| Compound | Symmetry | System | Method | Remark | Result |
|---|---|---|---|---|---|
| In6Hf | Fm-3m | - | HSE06 hybrid DFT | - | bulk modulus 59 GPa |
| AlO | Immm | - | DD-r²SCANH | - | computed band gap 3.53 eV |
| VPb2O2F5 | P-1 | - | r2SCAN meta-GGA | - | shear modulus 18.1 GPa; Young's modulus 49.1 GPa; Poisson ratio 0.35; density 6.81 g/cm³; hydrostatic bulk modulus 54.2 GPa; universal anisotropy index 3.4 |
| Ga4CdAs4S | R3m | - | r2SCAN meta-GGA | - | mean linear thermal expansion at 300 K in the full quasi-harmonic approximation by r2SCAN 6.3 10⁻⁶/K; share of the positive part of the expansion at 300 K that modes with a negative Grüneisen parameter cancel, by r2SCAN 14 % |
| AgRb2As3Se6 | P21/c | vacant Se site (Va_Se), on the 4e position, fractional coordinates 0.25, 0.58, 0.96 | r²SCAN+rVV10 with HSE06 band edges | further charges may be stable | emission width at 300 K (electron capture at charge +2) 0.38 eV |
| MnP4O11 | P21/c | - | r²SCAN+U | - | mean on site force constant (Mn) 146 N/m; mean on site force constant (P) 1037 N/m; mean on site force constant (O) 408 N/m |
| AlNa3S3(1 0 0) slab | P21/c | top layer S, then Na | r2SCAN meta-GGA | - | surface energy 0.38 J/m2 |
| zinc-blende BAs | - | Si hopping between interstitial positions, q = +2 | RPA+ on r²SCAN's orbitals | In r2SCAN a form with the displaced host atom further from the guest, or the host further rearranged, lies up to 0.8 eV below the lowest compact form; this method missed its lab check | migration barrier (in all three dimensions) 1.49 eV |
| YBiS3 | P21/m | holes | r²SCAN+SOC | - | Seebeck coefficient at 600 K (doping 1e+18 per cm³) 572 μV/K; Seebeck coefficient at 600 K (doping 1e+19 per cm³) 374 μV/K; Seebeck coefficient at 600 K (doping 1e+20 per cm³) 187 μV/K; Seebeck coefficient at 600 K (doping 1e+21 per cm³) 66 μV/K |
| thiospinel CoNi2S4 | - | - | r2SCAN meta-GGA | - | highest mode slope 7.0 cm-1/GPa; highest mode Gruneisen parameter 1.61; least Gruneisen parameter of modes from 50 cm-1 0.5; bulk modulus 87 GPa |
| GaCoFe2 | F-43m | - | r2SCAN meta-GGA | - | bulk modulus 173 GPa |
| Co2Si | Pnma | Co 2p XPS peak, reference: CoTe2, in space group 164 | r2SCAN meta-GGA | - | binding energy from the Fermi level 778.15 eV; binding energy shift 0.09 eV; initial state part of the shift 0.29 eV; screening part of the shift -0.20 eV |